DFT results

formula; symmetry; system; functional; result
Sr2Pd5Cu2Sb; P4/mbm; -; r²SCAN; "Cu quadrupolar coupling constant CQ (absolute value) 32.5 MHz; highest NQR transition frequency for Cu 16.9 MHz; zz component of the Sb electric-field-gradient tensor in its principal axis system 14.5 ×10²¹ V/m²; asymmetry parameter of the electric field gradient at Sb 0.00; Sb quadrupolar coupling constant CQ (absolute value) 191 MHz; highest NQR transition frequency for Sb 57.2 MHz"
Cd4RhY; F-43m; -; PBEsol; ΔEf -0.18 eV per atom
CeLi3Se8U3; R-3m; -; HSE06; calculated band-gap energy 0.00 eV
scandium dioxide; C2/m; (001)-plane biaxial strain: -1.2%; HSE12; "calculated Eg^dir 5.946 eV; strain-induced change in total energy 3.261 meV per atom; direction-averaged in-plane stress σip (positive for tension) -4.248 GPa"
Co2Mn3O24P6Sn; P1; -; r2SCAN+U; spontaneous magnetization 0.30 T
CuScSe3Sn; P21/m; -; r2SCAN shifted to the HSE06 gap; "calculated absorption onset relative to the band gap 0.64 eV; threshold energy for direct absorption of 10 per micrometer 2.58 eV; direct absorption coefficient at 589 nm 1.9 per μm; ideal PCE at 0.5 μm absorber thickness (direct transitions only) 14.6 %"
AgF6MgY; P42nm; Y on the Mg site; r2SCAN with HSE06 band edges; "(+1/-1) thermodynamic transition level above the valence band edge 3.50 eV; (+1/-1) thermodynamic transition level below the conduction band edge 1.42 eV"
RhSb; Pnma; -; r²SCAN; "reflectivity at 450 nm 44 %; reflectivity at 550 nm 51 %; reflectivity at 633 nm 52 %; reflectivity at 650 nm 52 %"